Compound; Symmetry; Method; Aggregate shear-wave velocity VS [km/s]; Debye temperature from elastic constants [K]
tetragonal CdInGaSiAs4; I-4, #82; PBEsol; 2.502; 285.6
tetragonal GdYIn2Al4; P4/mmm, #123; PBEsol; 3.077; 369.0